Computed values

Task: estimate the PET-OMat-S (machine-learned potential) result for tetragonal ordered Sr0.8Ca0.2Te in I4/mmm, #139.
Answer: volume of the unit cell 740.6 Å³ and number of atoms in the cell 20

Task: estimate the PET-OMat-S (machine-learned potential) result for tetragonal VRh2Sn in I4/mmm, #139.
Answer: unit-cell volume (Z = 2) 123.4 Å³